DFT results

crystal & space group & functional & result \\
\hline
CaMg$_4$Cu$_2$ & No. 65 & r2SCAN & electron occupation of the 3d subshell per copper atom 9.9; occupied Cu 3d band center relative to the Fermi level -3.02 eV \\
TiNiRhGa & No. 119 & r2SCAN & electron occupation of the 4s subshell per gallium atom 1.2; occupied Ga 4s band center relative to the Fermi level -7.73 eV; electron occupation of the 4p subshell per gallium atom 2.6; occupied Ga 4p band center relative to the Fermi level -3.82 eV \\
Na$_3$Tl$_2$NiO$_6$ & No. 12 & r2SCAN+U & electron occupation of the 2p subshell per oxygen atom 5.0; band center ε_2p − E$_{VBM}$ of occupied O states -2.19 eV \\
Sc2ZrNi9 & P63/mmc & r2SCAN & electron occupation of the 3d subshell per scandium atom 1.9; occupied Sc 3d band center relative to the Fermi level -2.40 eV; electron occupation of the 4d subshell per zirconium atom 3.1; occupied Zr 4d band center relative to the Fermi level -2.69 eV; electron occupation of the 3d subshell per nickel atom 8.8; occupied Ni 3d band center relative to the Fermi level -2.10 eV \\
TiPd$_5$Pt$_6$ & No. 71 & r2SCAN & electron occupation of the 3d subshell per titanium atom 2.7; occupied Ti 3d band center relative to the Fermi level -2.89 eV; electron occupation of the 4d subshell per palladium atom 9.2; occupied Pd 4d band center relative to the Fermi level -2.84 eV; electron occupation of the 5d subshell per platinum atom 8.9; occupied Pt 5d band center relative to the Fermi level -3.29 eV \\
CuZnGe$_2$O$_6$ & No. 15 & r2SCAN+U & electron occupation of the 3d subshell per copper atom 9.2; band center ε_3d − E$_{VBM}$ of occupied Cu states -3.21 eV; electron occupation of the 3d subshell per zinc atom 9.9; band center ε_3d − E$_{VBM}$ of occupied Zn states -3.83 eV; electron occupation of the 4s subshell per germanium atom 0.5; band center ε_4s − E$_{VBM}$ of occupied Ge states -7.71 eV \\
Cu$_3$Pt$_3$S$_8$ & No. 166 & r2SCAN & electron occupation of the 3d subshell per copper atom 9.6; occupied Cu 3d band center relative to the Fermi level -2.54 eV; electron occupation of the 5d subshell per platinum atom 8.2; occupied Pt 5d band center relative to the Fermi level -4.74 eV; electron occupation of the 3p subshell per sulfur atom 4.6; occupied S 3p band center relative to the Fermi level -4.27 eV \\
CaPd$_3$P$_2$ & No. 12 & r2SCAN & electron occupation of the 4d subshell per palladium atom 9.3; occupied Pd 4d band center relative to the Fermi level -3.59 eV; electron occupation of the 3p subshell per phosphorus atom 3.8; occupied P 3p band center relative to the Fermi level -4.43 eV \\
PbCdMnF6 & P-31c & r2SCAN+U & electron occupation of the 3d subshell per manganese atom 5.1; band center ε_3d − E$_{VBM}$ of occupied Mn states -1.87 eV; electron occupation of the 2p subshell per fluorine atom 5.7; band center ε_2p − E$_{VBM}$ of occupied F states -4.25 eV \\
NiCo3O8 & C2/m & r2SCAN+U & electron occupation of the 3d subshell per nickel atom 8.0; band center ε_3d − E$_{VBM}$ of occupied Ni states -3.57 eV; electron occupation of the 3d subshell per cobalt atom 6.9; band center ε_3d − E$_{VBM}$ of occupied Co states -3.37 eV; electron occupation of the 2p subshell per oxygen atom 4.8; band center ε_2p − E$_{VBM}$ of occupied O states -2.92 eV \\
Mo2RuPd & I4/mmm & r2SCAN & electron occupation of the 4d subshell per molybdenum atom 5.2; occupied Mo 4d band center relative to the Fermi level -2.79 eV; electron occupation of the 4d subshell per ruthenium atom 7.2; occupied Ru 4d band center relative to the Fermi level -2.82 eV; electron occupation of the 4d subshell per palladium atom 9.0; occupied Pd 4d band center relative to the Fermi level -4.21 eV \\
La$_3$Mg$_2$Al$_7$ & No. 166 & r2SCAN & electron occupation of the 5d subshell per lanthanum atom 2.5; occupied La 5d band center relative to the Fermi level -2.00 eV; electron occupation of the 4f subshell per lanthanum atom 0.1; occupied La 4f band center relative to the Fermi level -1.39 eV; electron occupation of the 3p subshell per aluminum atom 2.3; occupied Al 3p band center relative to the Fermi level -2.91 eV \\
PrNiO3 & Pnma & r2SCAN+U & electron occupation of the 5d subshell per praseodymium atom 1.2; occupied Pr 5d band center relative to the Fermi level -3.31 eV; electron occupation of the 3d subshell per nickel atom 8.0; occupied Ni 3d band center relative to the Fermi level -3.82 eV; electron occupation of the 2p subshell per oxygen atom 4.9; occupied O 2p band center relative to the Fermi level -2.97 eV \\
Zr$_5$AlPb$_3$ & No. 193 & r2SCAN & electron occupation of the 6p subshell per lead atom 2.9; occupied Pb 6p band center relative to the Fermi level -2.57 eV \\
Am$_4$NiCu$_3$ & No. 6 & r2SCAN & electron occupation of the 3d subshell per copper atom 9.7; occupied Cu 3d band center relative to the Fermi level -3.27 eV \\
Sc$_3$OsO & No. 63 & r2SCAN & electron occupation of the 3d subshell per scandium atom 1.8; occupied Sc 3d band center relative to the Fermi level -2.24 eV; electron occupation of the 5d subshell per osmium atom 7.3; occupied Os 5d band center relative to the Fermi level -2.29 eV; electron occupation of the 2p subshell per oxygen atom 5.0; occupied O 2p band center relative to the Fermi level -6.12 eV \\
ScFeIn$_2$ & No. 63 & r2SCAN & electron occupation of the 5p subshell per indium atom 2.5; occupied In 5p band center relative to the Fermi level -3.02 eV \\
Sr3NiAg & C2/m & r2SCAN & electron occupation of the 3d subshell per nickel atom 9.1; occupied Ni 3d band center relative to the Fermi level -1.68 eV; electron occupation of the 4d subshell per silver atom 9.9; occupied Ag 4d band center relative to the Fermi level -5.00 eV \\
C$_6$H$_{20}$I$_4$N$_2$O$_2$Pb & No. 14 & r2SCAN+rVV10 & electron occupation of the 6p subshell per lead atom 1.6; band center ε_6p − E$_{VBM}$ of occupied Pb states -3.26 eV; electron occupation of the 2p subshell per carbon atom 2.9; band center ε_2p − E$_{VBM}$ of occupied C states -5.58 eV; electron occupation of the 2p subshell per oxygen atom 4.7; band center ε_2p − E$_{VBM}$ of occupied O states -4.47 eV \\
BaScSe2 & R-3m & r2SCAN+rVV10 & electron occupation of the 5p subshell per barium atom 6.0; occupied Ba 5p band center relative to the Fermi level -14.43 eV; electron occupation of the 3d subshell per scandium atom 1.8; electron occupation of the 4p subshell per selenium atom 5.0; occupied Se 4p band center relative to the Fermi level -4.32 eV \\
Cu$_2$Ge(PO$_4$)$_2$(OH)$_2$·4H$_2$O & No. 14 & r2SCAN+U & electron occupation of the 3d subshell per copper atom 9.2; band center ε_3d − E$_{VBM}$ of occupied Cu states -2.77 eV; electron occupation of the 4s subshell per germanium atom 0.6; band center ε_4s − E$_{VBM}$ of occupied Ge states -9.07 eV; electron occupation of the 4p subshell per germanium atom 1.0; band center ε_4p − E$_{VBM}$ of occupied Ge states -6.00 eV \\
Fr$_2$SiP$_2$ & No. 72 & r2SCAN+rVV10 & electron occupation of the 3p subshell per silicon atom 2.5; electron occupation of the 3p subshell per phosphorus atom 4.2; band center ε_3p − E$_{VBM}$ of occupied P states -2.22 eV \\
ScUSe3 & Cmcm & r2SCAN & electron occupation of the 3d subshell per scandium atom 1.7; electron occupation of the 6d subshell per uranium atom 2.1; electron occupation of the 5f subshell per uranium atom 3.1; occupied U 5f band center relative to the Fermi level -0.64 eV; electron occupation of the 4p subshell per selenium atom 4.6; occupied Se 4p band center relative to the Fermi level -3.60 eV \\
TiVS4 & C2/m & r2SCAN+rVV10 & electron occupation of the 3d subshell per titanium atom 2.7; electron occupation of the 3d subshell per vanadium atom 3.7; occupied V 3d band center relative to the Fermi level -2.66 eV; electron occupation of the 3p subshell per sulfur atom 4.5; occupied S 3p band center relative to the Fermi level -3.08 eV \\